r2SCAN+rVV10 gives RbKAuBi in Pbcm a net moment per formula unit of 0.00 μB. r2SCANh gives BaAl4S7 in Cmm2 a net moment per formula unit of 0.00 μB. r²SCAN gives Ba3GeWO8 in R3m a net moment per formula unit of 0.00 μB. LDA+U predicts that Ba2FeTaO6 in Fm-3m (remark: not the ground state) has a net moment per formula unit of 5.0 μB. r2SCAN+rVV10 predicts that CoCd4Po5 in I-4 has a net moment per formula unit of 0.00 μB. r²SCAN gives Co2Si3O8 in I212121 a net moment per formula unit of 0.00 μB. PBEsol gives Ta2Mn4GeSi in P4/mmm (remark: another spin order may be lower) a net moment per formula unit of 0.60 μB. r²SCAN predicts that ScVSi in P4/nmm (remark: the magnetic order is undecided) has a net moment per formula unit of 0.59 μB. r2SCAN+rVV10 predicts that rhombohedral YOF in R-3m has a net moment per formula unit of 0.00 μB. r2SCAN+U gives Cr2O3 in R-3 a net moment per formula unit of 0.00 μB. PBEsol predicts that Ni3Cu in Imm2 has a net moment per formula unit of 1.48 μB. PBE0 gives MoBO3 in R-3c a net moment per formula unit of 0.00 μB.